{"formula": "Sr2GaWO6", "sg": "P21/c", "xc": "r²SCAN+U", "magnetisation [T]": 0.096}
{"formula": "K2Au4AsP", "sg": "#7", "case": "2 + 2 superlattice", "xc": "r2SCAN", "mean distance from P to its 4 nearest neighbours [Å]": 2.332, "mean distance from As to its 4 nearest neighbours [Å]": 2.442}
{"formula": "KBN2H6", "sg": "#4", "xc": "r²SCAN+rVV10", "bulk over shear modulus": 1.79, "longitudinal sound speed [km/s]": 4.55, "transverse sound speed [km/s]": 2.58, "mean sound speed [km/s]": 2.87, "Debye temperature [K]": 408, "minimum lattice thermal conductivity [W/(m K)]": 1.2}
{"formula": "BaSrZn2O2Se2", "sg": "#156", "case": "point defect K_Ba, in the growth that favours it most", "xc": "r²SCAN with HSE06 band edges", "remark": "further charges may be stable", "formation energy with Fermi level in mid gap [eV]": 0.46}
{"formula": "Sc2PdZn", "sg": "#225", "xc": "LDA", "density of states within about 0.2 eV of the Fermi level [states/eV per atom]": 0.634, "mean Fermi velocity [10⁵ m/s]": 4.356}
{"formula": "Mg2Ag2Ga", "sg": "#36", "xc": "r2SCAN", "states at the Fermi level per eV per atom of its element (Ag 4d)": 0.036, "states at the Fermi level per eV per atom of its element (Ga 4s)": 0.061, "states at the Fermi level per eV per atom of its element (Ga 4p)": 0.47}
{"formula": "MnNiAs", "sg": "#62", "xc": "r2SCAN", "field gradient Vzz (Mn) [×10²¹ V/m²]": -1.74, "field gradient's asymmetry (Mn)": 0.34, "quadrupole coupling size (Mn) [MHz]": 13.9, "highest NQR line (Mn) [MHz]": 4.07, "field gradient Vzz (Ni) [×10²¹ V/m²]": 1.36, "field gradient's asymmetry (Ni)": 0.08}
{"formula": "triniobium octaiodide (Nb3I8)", "sg": "#156", "xc": "HSE06", "calculated band gap [eV]": 0.98}